Crystal  Space group  Method  Volume of the unit cell (12 atoms) [Å³]
NiMn$_{2}$  Pnma  r²SCAN  155.2